DFT results

compound  space group  theory  result
SrCa2LaIr  P4/mmm  r2SCAN meta-GGA  intermediate-to-maximum principal plasma frequency ratio 0.91; solar absorption efficiency of a flat surface 45 %; visible light transmittance of a film 10 nm thick 34 %; plasmonic quality factor −ε_1/ε_2 at 633 nm 0.00; reflectance at 633 nm 52 %; polarization contrast in reflectance at 633 nm 2 points
Ta5Ge3  I4/mcm  r2SCAN meta-GGA  intermediate-to-maximum principal plasma frequency ratio 1; solar absorption efficiency of a flat surface 44 %; visible light transmittance of a film 200 nm thick 0.00 %; plasmonic quality factor −ε_1/ε_2 at 555 nm 0.00; reflectance at 555 nm 50 %; polarization contrast in reflectance at 555 nm 4 points